Computed values

With r2SCAN, we obtain for TaRuRhNi (Pmmm) a cell volume V (4 atoms) of 54.77 Å³.
Calculations on SbCuS₂ (P3m1) with PBE yield a volume of the conventional unit cell (4 atoms) of 85.38 Å³ and a volume per atom of 21.35 Å³.
Calculations on Mg₆PdO₈ (Fm3̄m) with r2SCAN yield a unit cell volume (60 atoms) of 595.2 Å³.
With r2SCAN, we obtain for LiHgSn₂P₂ (P3̄m1) a volume of the conventional unit cell of 138.8 Å³ and a number of formula units Z of 1.
Calculations on ScPtSi (Pnma) with r2SCAN yield a conventional cell volume (12 atoms) of 198.8 Å³.
Calculations on Cs₂RbAu₃As₂ (R3̄m) with r²SCAN+rVV10 yield a unit cell volume (hexagonal axes, 24 atoms) of 764.2 Å³.
Calculations on RbCu₂FeS₃ (Pmm2) with r²SCAN+rVV10 yield a volume of the conventional unit cell (7 atoms) of 135.2 Å³.
With r2SCAN, we obtain for Ir₄CoAl₅ (P4/mmm) a unit cell volume (Z = 1) of 130.2 Å³.
With LDA, we obtain for Ga2GeTe (R3m) a unit-cell volume (hexagonal axes) of 305.8 Å³ and a number of atoms in the cell of 12.
With SevenNet-0 (machine-learned potential), we obtain for Co7Cu (Fm-3m) a unit cell volume (32 atoms) of 355.7 Å³ and a volume per atom of 11.12 Å³.
Calculations on BaEr₂MnO₅ (Immm) with PBEsol yield a cell volume V of 242.8 Å³ and a number of atoms in the cell of 18.
With r2SCAN, we obtain for CaMg₄Ga₂ (P4₂/mnm) a unit cell volume of 315.0 Å³ and a number of formula units Z of 2.
With r2SCAN, we obtain for YAu5 (P6/mmm) a unit cell volume (6 atoms) of 121.8 Å³.
With r²SCAN+rVV10, we obtain for CuBrCl₃ (P1̄) a volume of the conventional unit cell (10 atoms) of 242.6 Å³.
With PBEsol, we obtain for C54 TiGe2 (Fddd) a unit cell volume of 371.8 Å³ and a number of formula units Z of 8.
Calculations on K3SiTe3 (C2/m) with r2SCAN yield a unit cell volume (Z = 4) of 1057 Å³ and a volume per atom of 37.75 Å³.
With PBEsol, we obtain for NaAlSi (P4/nmm) a volume of the conventional unit cell (Z = 2) of 122.8 Å³ and a volume per atom of 20.47 Å³.
Calculations on Hf3S5Se (Cm) with PBE+D3(BJ) yield a cell volume of 398.8 Å³ and a number of formula units Z of 2.
Calculations on CrMoPt₆ (P6̄m2) with r²SCAN-L yield a volume of the unit cell of 123.2 Å³ and a number of atoms in the cell of 8.
With PBEsol, we obtain for Ge₃Si₂C (I4̄m2) a conventional cell volume of 214.8 Å³ and a number of formula units Z of 2.
With r2SCAN, we obtain for GaO (Immm) a conventional cell volume (8 atoms) of 107.7 Å³.
Calculations on AlPN₂ (R3m) with MACE-MPA-0 (machine-learned potential) yield a cell volume (hexagonal axes, Z = 3) of 129.4 Å³.
Calculations on LiPd₂Al (I4/mmm) with r2SCAN yield a conventional cell volume of 107.1 Å³ and a number of formula units Z of 2.
Calculations on RbY2SbS5 (C2/m) with r²SCAN+rVV10 yield a cell volume V of 964.8 Å³ and a number of atoms in the cell of 36.
Calculations on iodosodalite (Na₄Al₃Si₃O₁₂I) with r2SCAN yield a volume of the unit cell of 730.0 Å³ and a number of atoms in the cell of 46.
With HISS, we obtain for B₃AlSb₄ (Pm) a cell volume V (8 atoms) of 162.2 Å³.
With PET-OMat-S (machine-learned potential), we obtain for BaBSiH (P3m1) a unit cell volume (Z = 1) of 65.08 Å³ and a volume per atom of 16.27 Å³.
With PET-MAD-S 1.6 (machine-learned potential), we obtain for Pb₄SnS₃Se₂ (I4/mmm) a cell volume V of 550.8 Å³ and a number of atoms in the cell of 20.
Calculations on V₂O₅ (P6₃/m) with r²SCAN+D4 yield a unit cell volume (42 atoms) of 621.6 Å³.
With PBEsol, we obtain for CuIr (P4/mmm) a volume of the conventional unit cell (2 atoms) of 25.82 Å³.
With r2SCAN, we obtain for Li₅Sn (F4̄3m) a volume of the unit cell of 418.8 Å³, a number of atoms in the cell of 24 and a volume per atom of 17.45 Å³.
Calculations on La2YAlO6 (P4/mmm) with PET-OMat-S (machine-learned potential) yield a unit cell volume (Z = 1) of 136.2 Å³.